| Crystal | Symmetry | Case | lab value | Method | Result |
|---|---|---|---|---|---|
| TeCl | C2/m | - | - | r²SCAN+D4 | formation energy per atom -0.47 eV/atom |
| Tl₄SnSe₃ | I4/mcm | - | Tl4SnSe3 (P4/ncc): density 8.25 g/cm³ (directly measured) | DFT-PBE | D_calc 8.30 g/cm^3; decomposition energy ΔEd (compound minus competing phases) 40 meV per atom; cohesive energy of the solid 2.73 eV/atom; Fermi-level density of states 0.01 per eV per atom |
| KSbTe2 | R-3m | - | - | DFT-r2SCAN | cell volume per atom 35.9 Å^3/atom |
| KSi₂H | P3m1 | - | - | r²SCAN+rVV10 | computed band gap 1.89 eV |
| Lu₂Cr₃O₁₂ | R32 | nonmagnetic calculation | - | r²SCAN+U | computed band gap 2.71 eV |
| GdNi₃Sn₂ | P6/mmm | - | - | DFT-r2SCAN | net magnetic moment μ 1.26 μB per atom |
| cubic barium fluoride | - | at 2.5 GPa | BaF2 (Fm-3m) at ambient pressure: thermal conductivity 12 W/(m K) | DFT-PBEsol | frequency of the lowest Γ-point optical mode (negative values denote imaginary frequencies) 203.0 1/cm; average κL at room temperature 11.49 W m-1 K-1; average κL at room temperature (isotopically pure) 11.53 W m-1 K-1 |
| CrC₂O₄ | C2/m | - | - | r²SCAN+U | cell volume per atom 12.7 Å^3/atom |
| NaGdCu2F8 | I422 | - | - | DFT-r2SCAN | D_calc 5.07 g/cm^3; decomposition energy ΔEd (compound minus competing phases) -6 meV per atom; cohesive energy of the solid 4.56 eV/atom |
| Y₅Ge₃ | P6₃/mcm | - | density 5.4 g/cm³ (hexagonal) | DFT-PBE | D_calc 5.44 g/cm^3; decomposition energy ΔEd (compound minus competing phases) -56 meV per atom; cohesive energy of the solid 4.86 eV/atom; Fermi-level density of states 0.54 per eV per atom |
| (0001)-oriented Mg₃Au surface | P6₃/mmc | 8.6 Å slab | - | PET-OMAD-S (machine-learned potential) | specific surface energy 0.87 J/m2 |
| K₂MgNi₃O₈ | C2/m | - | - | r²SCAN+rVV10 | cell volume per atom 12.4 Å^3/atom |
| Tl₂BeSiTe₄ | I-42m | - | - | r²SCAN+rVV10 | D_calc 6.79 g/cm^3; decomposition energy ΔEd (compound minus competing phases) 3 meV per atom; cohesive energy of the solid 3.23 eV/atom |
| FeSi-type ruthenium monosilicide | P2₁3 | - | - | PET-OMAD-S (machine-learned potential) | bulk modulus K 202 GPa |
| Rb₂FeScO₄ | Pc | - | - | r²SCAN+rVV10 | D_calc 3.88 g/cm^3; decomposition energy ΔEd (compound minus competing phases) 66 meV per atom; cohesive energy of the solid 5.12 eV/atom |
| layered perovskite K₂SrTa₂O₇ | - | - | - | DFT-r2SCAN | formation energy per atom -3.01 eV/atom |